First-principles data

Task: estimate the r2SCAN result for HgNi (space group Pm-3m).
Answer: volume of the conventional unit cell 30.10 Å³, number of atoms in the cell 2 and volume per atom 15.05 Å³

Q: What does PBE give for CsCl-type GaIr (space group Pm-3m)?
A: The volume of the conventional unit cell (Z = 1) is 28.62 Å³.

Task: estimate the PBEsol result for L12 NbRu3.
Answer: volume of the conventional unit cell (Z = 1) 57.12 Å³ and volume per atom 14.28 Å³

Task: estimate the r2SCAN result for Ag2CoCu (space group P4/mmm).
Answer: volume of the conventional unit cell 57.85 Å³, number of atoms in the cell 4 and volume per atom 14.46 Å³

Q: What does r2SCAN+D3(BJ) give for SSe2TeW2 (space group P3m1)?
A: The volume of the conventional unit cell is 125.9 Å³, the number of atoms in the cell is 6 and the volume per atom is 20.98 Å³.

Task: estimate the PBEsol result for F6Li2Pb (space group P-31m).
Answer: volume of the conventional unit cell (Z = 1) 102.9 Å³ and volume per atom 11.43 Å³

Q: What does r2SCAN+rVV10 give for InMg2NbO6 (space group P-1)?
A: The volume of the conventional unit cell (20 atoms) is 232.4 Å³.

Task: estimate the optB86b-vdW result for Pb3SSe2 (space group P-3m1).
Answer: volume of the conventional unit cell 169.5 Å³ and number of formula units Z 1

Task: estimate the PBEsol result for HfPt4Ta (space group Cmmm).
Answer: volume of the conventional unit cell (12 atoms) 196.3 Å³

Q: What does PBE give for Co5Fe8Pd3 (space group Cmm2)?
A: The volume of the conventional unit cell (32 atoms) is 399.0 Å³ and the volume per atom is 12.47 Å³.

Task: estimate the PET-OMat-S (machine-learned potential) result for C2MoV (space group R-3m).
Answer: volume of the conventional unit cell (hexagonal axes) 116.5 Å³ and number of formula units Z 3

Q: What does TPSS give for TiAs (space group P-6m2)?
A: The volume of the conventional unit cell (Z = 1) is 35.01 Å³.

Q: What does PBEsol give for Cd2Zr (space group P6_3/mmc)?
A: The volume of the conventional unit cell (Z = 4) is 246.2 Å³ and the volume per atom is 20.51 Å³.

Q: What does PBEsol give for AsBi3Mg2Sn4 (space group Cm)?
A: The volume of the conventional unit cell (Z = 2) is 545.3 Å³.

Q: What does TPSS give for AlBiO3 (space group R3m)?
A: The volume of the conventional unit cell (hexagonal axes) is 167.6 Å³, the number of atoms in the cell is 15 and the volume per atom is 11.17 Å³.

Q: What does r2SCAN+rVV10 give for calcite-type ScBO3 (space group R-3c)?
A: The volume of the conventional unit cell (hexagonal axes) is 298.2 Å³ and the number of formula units Z is 6.

Q: What does r2SCAN give for TcMn2P2 (space group P42/nmc)?
A: The volume of the conventional unit cell is 133.4 Å³ and the number of formula units Z is 2.

Q: What does r2SCAN give for Ac2BaTl3 (space group P4/mmm)?
A: The volume of the conventional unit cell is 218.6 Å³ and the number of formula units Z is 1.

Task: estimate the PET-OMat-S (machine-learned potential) result for Pb2SSeSnTe (space group C2).
Answer: volume of the conventional unit cell (Z = 2) 363.1 Å³ and volume per atom 30.26 Å³

Q: What does PBE+D3(BJ) give for WTaSe3Te (space group P3m1)?
A: The volume of the conventional unit cell is 129.5 Å³, the number of formula units Z is 1 and the volume per atom is 21.59 Å³.

Task: estimate the HSE06 result for Cd3FeLu4 (space group P4/mmm).
Answer: volume of the conventional unit cell 183.0 Å³, number of formula units Z 1 and volume per atom 22.88 Å³

Q: What does HSE06 give for Y3Ru2Al (space group P4/mmm)?
A: The volume of the conventional unit cell is 125.1 Å³ and the number of atoms in the cell is 6.

Task: estimate the r2SCAN+rVV10 result for BeGaPSe (space group R3m).
Answer: volume of the conventional unit cell (hexagonal axes) 225.6 Å³ and number of formula units Z 3

Task: estimate the r2SCAN result for Cd2OTe (space group P-4m2).
Answer: volume of the conventional unit cell (Z = 1) 95.36 Å³